Computed values

DFT (PBEsol) gives Ta₇VC₄ (Pm) a unit-cell volume (Z = 1) of 159.2 Å³. r2SCAN meta-GGA gives Mn₄PtPd₂Ni₃ (P4mm) a unit-cell volume of 135.0 Å³ and a number of formula units Z of 1. DFT (PBEsol) gives Zr₂Ti₂Si₃GeTe₄ (Fmm2) a unit-cell volume of 952.5 Å³, a number of formula units Z of 4 and a volume per atom of 19.84 Å³. r2SCAN+U predicts that Sr₂FeCrO₆ (I4mm) has a unit-cell volume (Z = 2) of 232.6 Å³ and a volume per atom of 11.63 Å³. rev-vdW-DF2 gives Pb8SSe5Te2 (Pm) a unit-cell volume of 488.0 Å³ and a number of atoms in the cell of 16. r2SCAN+rVV10 gives Ag₃Te₂S (Cmcm) a unit-cell volume of 634.6 Å³, a number of formula units Z of 4 and a volume per atom of 26.44 Å³. r2SCAN+SOC predicts that HfTiNbIn (P4mm) has a unit-cell volume of 78.46 Å³ and a number of formula units Z of 1. GFN1-xTB (tight binding) gives C₂Si₃ (R3m) (remark: doubtful: it relaxed to a cell whose proportions differ from the given one's by over 8%) a unit-cell volume (hexagonal axes, 30 atoms) of 407.6 Å³. DFT (PBEsol) predicts that GaAlAsSb (Pmm2) has a unit-cell volume of 102.7 Å³ and a number of atoms in the cell of 4. PET-OMat-S (machine-learned potential) predicts that Ni₆Zn₂N (Fm3̄m) has a unit-cell volume of 389.0 Å³ and a number of atoms in the cell of 36. DFT (PBEsol) predicts that AuCu₂Sn₃ (P3̄m1) has a unit-cell volume (12 atoms) of 235.8 Å³. r2SCAN meta-GGA gives lithium tetrafluoroaurate (P4̄2c) a unit-cell volume (Z = 2) of 224.9 Å³. DFT (PBEsol) predicts that V₂TcSi (F4̄3m) has a unit-cell volume (16 atoms) of 205.1 Å³. AM05 gives cadmium selenite (Pnma) a unit-cell volume of 237.0 Å³ and a number of formula units Z of 4. DFT (PBEsol) predicts that BaPO3 (P21/c) has a unit-cell volume of 349.9 Å³ and a number of formula units Z of 4. vdW-DF2 predicts that Ga₂NP (P6̄m2) (remark: doubtful: it relaxed to a cell whose proportions differ from the given one's by over 8%) has a unit-cell volume (4 atoms) of 88.49 Å³. rVV10 gives C₆H₂I₄ (P2₁/c) a unit-cell volume (Z = 2) of 495.3 Å³ and a volume per atom of 20.64 Å³. r2SCAN meta-GGA predicts that Ti₆ZnIn (Pm3̄) has a unit-cell volume of 136.4 Å³, a number of atoms in the cell of 8 and a volume per atom of 17.05 Å³. r2SCAN meta-GGA gives Co₈N (Fm3̄m) a unit-cell volume of 368.6 Å³ and a number of atoms in the cell of 36. r2SCAN meta-GGA predicts that Ag₃O (P6₃/m) has a unit-cell volume (8 atoms) of 121.3 Å³. r2SCAN meta-GGA gives GdAlO₂ (Pmn2₁) a unit-cell volume (Z = 20) of 1014 Å³. PET-OMAD-S (machine-learned potential) predicts that HgPbS2 (P-4m2) has a unit-cell volume (4 atoms) of 119.0 Å³. PBE+U predicts that AgFeTi₂F₁₁ (C2/m) has a unit-cell volume (30 atoms) of 417.9 Å³ and a volume per atom of 13.93 Å³. r2SCAN meta-GGA gives La4Co2Cu (R-3m) a unit-cell volume (hexagonal axes, Z = 3) of 521.0 Å³ and a volume per atom of 24.81 Å³. r2SCAN meta-GGA gives NbMnPd₆ (P4/mmm) a unit-cell volume of 121.3 Å³ and a number of atoms in the cell of 8. r2SCAN meta-GGA gives MoIr3 (Pm-3m) a unit-cell volume of 57.96 Å³, a number of formula units Z of 1 and a volume per atom of 14.49 Å³. PBE+U gives tetragonal BTO a unit-cell volume (Z = 1) of 66.22 Å³. PET-OMat-S (machine-learned potential) predicts that Mg₃SeTe₂ (C222) has a unit-cell volume of 337.5 Å³, a number of atoms in the cell of 12 and a volume per atom of 28.12 Å³. r2SCAN meta-GGA gives Ni₅In₂ (Cccm) a unit-cell volume (28 atoms) of 371.5 Å³ and a volume per atom of 13.27 Å³. DFT (PBEsol) gives Si5C (P-6m2) a unit-cell volume (12 atoms) of 197.9 Å³. r2SCAN meta-GGA predicts that HgGaAlGeAs₄ (I4̄) has a unit-cell volume (Z = 2) of 383.7 Å³. r2SCAN meta-GGA predicts that Sr2CuO3 (Immm) has a unit-cell volume of 173.6 Å³, a number of atoms in the cell of 12 and a volume per atom of 14.47 Å³.